Calculated properties

Within r²SCAN, half-Heusler titanium nickel stannide is found to have a mean on-site force constant Φii of Ti of 151 N/m, a mean on-site force constant Φii of Ni of 167 N/m and a mean on-site force constant Φii of Sn of 187 N/m.